Computed values

When ordered AlSe0.5S0.5 (Pmn21) is calculated with SCAN+rVV10, the unit cell volume (8 atoms) is 193.7 Å³.

When ordered Mg0.5Cd0.25Zn0.25Se (P-4m2) is calculated with PET-OMat-S+D3(BJ) (machine-learned potential), the unit cell volume is 205.7 Å³ and the number of atoms in the cell is 8.

When Ta5W3 (Cmmm) is calculated with r2SCAN meta-GGA, the unit-cell volume is 273.1 Å³ and the number of atoms in the cell is 16.

When GeSnO3 (Amm2) is calculated with GGA-PBE, the volume of the unit cell (10 atoms) is 139.0 Å³.

When CsCdP (P-6m2) is calculated with PET-OMat-S (machine-learned potential), the unit cell volume (Z = 1) is 101.1 Å³.

When PdAg2Sn4 (R-3m) is calculated with PET-OMat-S (machine-learned potential), the volume of the unit cell (hexagonal axes, 21 atoms) is 506.2 Å³.

When WCo2Zn (P4/mmm) is calculated with HSE06 hybrid DFT, the unit cell volume is 48.38 Å³ and the number of formula units Z is 1.

We ran PBE+D3(BJ) on 1T-SnS2 and found that its volume of the unit cell is 67.47 Å³ and its number of formula units Z is 1.

When Ca2MnBr6 (C2/m) is calculated with r2SCAN+rVV10, the cell volume V is 545.9 Å³ and the number of atoms in the cell is 18.

We ran GGA-PBEsol on Ca2CoO3 (Immm) and found that its conventional cell volume (Z = 2) is 142.5 Å³ and its volume per atom is 11.88 Å³.

When SnWTe4 (P-6m2) is calculated with DFT-LDA, the unit cell volume (Z = 1) is 160.5 Å³ and the volume per atom is 26.75 Å³.

We ran r2SCAN meta-GGA on ZrSn3O8 (P2) and found that its unit cell volume is 144.5 Å³ and its number of formula units Z is 1.

When Ni2AuZn (I4/mmm) is calculated with GGA-PBEsol, the cell volume (8 atoms) is 101.3 Å³.

We ran GGA-PBEsol on ScPb2NbO6 (Pmm2) and found that its unit cell volume (10 atoms) is 136.4 Å³.

We ran r2SCAN meta-GGA on Cu2HgSiTe4 (I-4) and found that its conventional cell volume is 449.0 Å³ and its number of formula units Z is 2.

We ran rigid-ion Morse (force field) on BaAl2SnO6 (I-42m) and found that its volume of the conventional unit cell is 218.8 Å³ and its number of atoms in the cell is 20.

We ran r2SCAN meta-GGA on TaSbO4F2 (P32) and found that its conventional cell volume (Z = 3) is 335.0 Å³.

We ran r2SCAN meta-GGA on Sc4MnGe8 (Pmm2) and found that its conventional cell volume is 472.9 Å³, its number of formula units Z is 2 and its volume per atom is 18.19 Å³.

We ran HSE06 hybrid DFT on ordered Mg0.5Hg0.5Se0.5Te0.5 (P3m1) and found that its volume of the unit cell is 249.3 Å³ and its number of atoms in the cell is 8.

We ran PET-OMat-S (machine-learned potential) on MgCd3Zn3S7 (R3m) and found that its cell volume V (hexagonal axes) is 970.0 Å³ and its number of atoms in the cell is 42.

We ran r2SCAN meta-GGA on ZnScAlO4 (Imma) and found that its cell volume is 297.6 Å³, its number of formula units Z is 4 and its volume per atom is 10.63 Å³.

We ran rSCAN on TiCu2 (P6/mmm) and found that its unit cell volume is 38.95 Å³ and its number of atoms in the cell is 3.

When tetragonal TlSe is calculated with r2SCAN+rVV10, the volume of the unit cell is 454.1 Å³ and the number of formula units Z is 8.

When LiTi2O4 (C2/m) is calculated with r2SCAN+U, the conventional cell volume (Z = 4) is 302.1 Å³.